formula & symmetry & theory & remark & result \\
\hline
ClFe2O4P & I41/a & r2SCAN+U & - & cell volume (32 atoms) 428.2 Å³; volume per atom 13.38 Å³ \\
TiIrCuAl & F-43m & DFT (PBEsol) & - & unit cell volume (16 atoms) 220.1 Å³ \\
MoN8Ti7 & R-3m & DFT (r2SCAN) & - & unit-cell volume (hexagonal axes) 457.9 Å³; number of formula units Z 3 \\
AgCuZnTiSe4 & I-4 & DFT (PBEsol) & - & volume of the conventional unit cell 364.0 Å³; number of atoms in the cell 16 \\
Cu2O5Sr2 & Pbam & PET-OMAD-S (machine-learned potential) & - & conventional cell volume (18 atoms) 218.1 Å³ \\
MgI2 & R-3m & rVV10 & - & cell volume (hexagonal axes, Z = 3) 314.4 Å³; volume per atom 34.93 Å³ \\
Ni2O3 & R-3c & DFT (r2SCAN) & - & volume of the conventional unit cell (hexagonal axes) 267.3 Å³; number of formula units Z 6 \\
KO2Cl & C2/c & MACE-MPA-0 (machine-learned potential) & - & unit cell volume 342.1 Å³; number of atoms in the cell 16 \\
Ni5Ag3In4 & P3m1 & DFT (PBEsol) & - & conventional cell volume 181.5 Å³; number of atoms in the cell 12 \\
CHf5N4 & R-3m & DFT (r2SCAN) & - & unit cell volume (hexagonal axes, Z = 3) 353.4 Å³ \\
Ga2Al2N3P & P3m1 & r2SCAN+SOC & - & unit-cell volume 102.1 Å³; number of atoms in the cell 8 \\
L10 CoPt & - & EAM (force field) & - & conventional cell volume (2 atoms) 25.76 Å³ \\
C5Cr4 & I4/m & DFT (r2SCAN) & - & unit cell volume (18 atoms) 157.4 Å³ \\
Al7As3InN5 & Pm & TM & - & volume of the unit cell 236.0 Å³; number of formula units Z 1 \\
BeK4Sb2 & R-3m & PET-OMat-S (machine-learned potential) & - & volume of the conventional unit cell (hexagonal axes) 867.3 Å³; number of formula units Z 3; volume per atom 41.30 Å³ \\
Ni4RuTa & F-43m & HISS & doubtful & cell volume 293.0 Å³; number of formula units Z 4 \\
In2BiSe2S2 & Imma & DFT (r2SCAN) & - & unit cell volume 774.6 Å³; number of atoms in the cell 28 \\
CdNiSe4Sn & I-4 & SCAN+rVV10 & not the ground state & unit cell volume (14 atoms) 362.3 Å³; volume per atom 25.88 Å³ \\
CdMg3S3Se & Pmmm & DFT (PBEsol) & - & unit cell volume 149.8 Å³; number of formula units Z 1 \\
Hf2Y & P6/mmm & DFT (r2SCAN) & - & conventional cell volume (Z = 1) 74.85 Å³ \\
AsBa2Cl & R-3m & r2SCAN+rVV10 & - & volume of the unit cell (hexagonal axes) 1306 Å³; number of formula units Z 9 \\
ClCs6FTe2 & Fm-3m & r2SCAN+rVV10 & - & cell volume V (40 atoms) 1762 Å³ \\
BaCa3O4 & Cmmm & MACE-MPA-0 (machine-learned potential) & - & volume of the conventional unit cell 257.6 Å³; number of atoms in the cell 16 \\
rock-salt CHf & - & DFT (PBEsol) & - & unit cell volume (8 atoms) 98.51 Å³; volume per atom 12.31 Å³ \\
monoclinic BiO3Sr & - & HSEsol & - & unit-cell volume (20 atoms) 299.4 Å³ \\
HfS2Se2Ti & P-3m1 & rev-vdW-DF2 & - & volume of the conventional unit cell 129.9 Å³; number of formula units Z 1 \\
PtRu3 & P-6m2 & DFT (PBE) & - & unit cell volume 56.91 Å³; number of atoms in the cell 4 \\
LiNaNbO2 & Cm & PET-OMat-S (machine-learned potential) & - & unit cell volume 129.9 Å³; number of formula units Z 2 \\
AsSc4Se2Te2 & C2/m & PET-OMAD-S (machine-learned potential) & - & unit-cell volume (Z = 2) 424.4 Å³ \\
BFeV & Cmcm & DFT (r2SCAN) & - & cell volume 118.7 Å³; number of atoms in the cell 12; volume per atom 9.890 Å³ \\
K2NiZn6 & P321 & DFT (r2SCAN) & - & unit cell volume (Z = 3) 699.8 Å³; volume per atom 25.92 Å³ \\
BaCdO6Se2 & R-3 & r2SCAN+D3(BJ) & - & unit cell volume (hexagonal axes) 484.3 Å³; number of atoms in the cell 30 \\